Simulation summary

monoclinic MnCo₄Ni₈ (space group C2/m) by r2SCAN → total spin moment per formula unit 16.30 μB
monoclinic NaOCN (space group Cm) by r2SCAN → net moment per formula unit 0.00 μB
orthorhombic Na₂FeSe₂ (space group Ibam) by r2SCAN+rVV10 → magnetic moment 0.00 μB per formula unit
cubic Pd₃S₄ (space group Fd3̄m) by r2SCAN → total magnetic moment per formula unit 0.00 μ_B
CaO2 (space group I4/mmm) by HSE06 → total magnetic moment per formula unit 0.00 μB
NaBa3Ge5 (space group Fdd2) by HSE06 → magnetic moment 0.00 μB/formula unit
SrNb2O3 (space group I4/mmm) by r2SCAN → magnetic moment per formula unit 0.00 μB
rhombohedral Ce₂UO₅ (space group R3̄m) by r2SCAN+U (remark: the magnetic order is undecided) → total magnetic moment 4.0 μB per formula unit
monoclinic GeV₂Se₅ (space group P2₁/m) by r2SCAN+rVV10 → magnetic moment 0.00 μB per formula unit
CeZnMg (space group P63/mmc) by PBEsol+SOC (remark: another spin order may be lower) → total magnetic moment per formula unit 0.77 μB
triclinic Na₄Fe₃AlO₈ (space group P1) by r2SCAN → total magnetic moment 0.00 μB per formula unit
monoclinic Ga₄GeTe₂Se₂ (space group C2) by r2SCANh → magnetic moment per formula unit 0.00 μB
NbV3CN3 (space group P3m1) by r2SCAN (remark: another spin order may be lower) → total magnetic moment per formula unit 3.03 μ_B
Cs3Ge8Bi (space group Imm2) by r2SCANh → magnetic moment 0.00 μB per formula unit
BiRuO3 (space group R3m) by PBE (remark: another spin order may be lower) → net moment 0.86 μB/formula unit
monoclinic LaBiO₂Cl₂ (space group P2₁/m) by r2SCAN → total magnetic moment per formula unit 0.00 μ_B
monoclinic Nb₄V₂C₃As₃ (space group C2/c) by r2SCAN → magnetic moment 0.00 μB per formula unit
KAu3Sn3 (space group Pmmn) by r2SCAN → magnetic moment 0.00 μB/formula unit
D022-Mn3Ga (space group I4/mmm) by r2SCAN (remark: not the ground state) → net magnetic moment 6.07 μB/formula unit
tetragonal InNbF₈ (space group P4/mmm) by r2SCAN+rVV10 → total spin moment 0.00 μB/formula unit
cubic MnSi (space group F4̄3m) by PBEsol (remark: another spin order may be lower) → magnetic moment 2.37 μB per formula unit
tetragonal BaTiN₂ (space group P4/nmm) by PBEsol → total spin moment 0.00 μB per formula unit
trigonal VZr₃S₇Se (space group P3m1) by TM (remark: another spin order may be lower) → total spin moment 1.02 μB/formula unit
tetragonal Sc₅GeTe₄ (space group I4/m) by r2SCAN → total magnetic moment 0.00 μB per formula unit
LaTiAl2O6 (space group P-3m1) by r2SCAN (remark: another spin order may be lower) → total magnetic moment 1.0 μB per formula unit
monoclinic SiSe₂ (space group P2₁/c) by r2SCAN+D4 → magnetic moment 0.00 μB/formula unit
BaGe2B6 (space group R3m) by r2SCAN → total magnetic moment 0.00 μB per formula unit
Nd5B4C4S5 (space group Cmce) by r2SCAN+rVV10 (remark: 4f moments left out) → magnetic moment 0.00 μB per formula unit
monoclinic MnCrO₄ (space group P2₁/c) by r2SCAN+rVV10 → magnetic moment 0.00 μB/formula unit
orthorhombic SnOF₂ (space group Immm) by HSE06 → total spin moment per formula unit 0.00 μB
orthorhombic TiVO₄ (space group Pmc2₁) by r2SCAN (remark: other calculations of this phase find no net moment) → magnetic moment 1.00 μB per formula unit
tetragonal Mn₂FeCo₅Sn₂ (space group I4/mmm) by r2SCAN → total magnetic moment 19.15 μB/formula unit